First-principles data

Formula  Space group  Case  Theory  Remark  Result
α-Ca  -  under 1 GPa  r²SCAN  -  density of states within about 0.2 eV of the Fermi level 1.149 states/eV per atom; mean Fermi velocity 4.232 10⁵ m/s; Drude plasma energy (mean over directions) 4.519 eV; resistivity times mean free path, ρλ (mean over directions) 12.60 10⁻¹⁶ Ω m²
Si, doped with 10^19.23 cm⁻³ B, grown at 1100 °C  -  -  VASP (PBEsol with hybrid band edges)  -  log10 of the holes per cm³ 19.23; log10 of the compensating charge per cm³ 12.36; supersaturation -0.260 eV
Eu3ZnN  Pm-3m  -  r²SCAN  -  net moment 4.48 μB/atom
AlVO4  P3121  -  GGA-PBEsol  -  density 2.36 g/cm³
β-TeO3  -  -  HSE06  -  net moment 0.00 μB/atom
AgBiS2 (silver bismuth sulfide)  R-3m  (11-20) surface, film 6.2 angstroms in thickness  GGA-PBE  -  surface ionization energy 5.12 eV
ThUO2N2  R-3m  -  r²SCAN+rVV10  -  density 10.86 g/cm³; energy above competing phases 116 meV/atom; cohesive energy 7.44 eV/atom
TaN (tantalum nitride)  P-62m  -  LDA  -  density of states within about 0.2 eV of the Fermi level 0.095 states/eV per atom
siderite (FeCO3)  R-3c  -  r²SCAN  -  net moment 0.00 μB/atom
litharge (PbO)  -  2D sheet, 1 ML  rev-vdW-DF2  -  cleavage energy 0.28 J/m2
B-V2O5  C2/c  -  derived from perturbation theory for the dielectric response (r²SCAN)  -  largest principal refractive index 3.26; largest principal Born charge of V 8.95 e
A15 V3Sn  -  -  PET-OMAD-S (machine-learned potential)  -  lowest optical phonon at the zone centre (negative if imaginary) 91.42 cm⁻¹
Sc4Ag2ZnSn2 intermetallic  P-3m1  -  r²SCAN  -  energy of formation -0.37 eV/atom
ZrNb3C4 (zirconium niobium carbide)  Pmmm  -  MS2  -  density of states within about 0.2 eV of the Fermi level 0.351 states/eV per atom
WSiC2  R3m  -  LAK  doubtful: it includes the strain energy of another functional's geometry  energy of formation 0.32 eV/atom
ordered FeBr1.5Cl1.5  R32  -  r²SCAN+U+rVV10  -  density 4.06 g/cm³